compound, space group, functional, remark, net magnetization [Bohr magnetons per atom]
tetragonal AcRhSi, P4/nmm, r²SCAN, -, 0.00
WPo3O9, R-3, r²SCAN+rVV10, -, 0.00
tetragonal Ti3Re4Ni2, I4/mmm, r²SCAN, -, 0.00
cubic Pd6Sn2B, Fm-3m, r²SCAN, -, 0.00
rhombohedral BaCO3, R3m, r²SCAN+rVV10, -, 0.00
rhombohedral Ba3ZnO4, R-3c, r²SCAN, -, 0.00
rhombohedral Ba3Ge2O4Te3, R3m, HSEsol, -, 0.00
thallium jarosite (TlFe3(SO4)2(OH)6), -, r²SCAN, the magnetic order is undecided, 0.19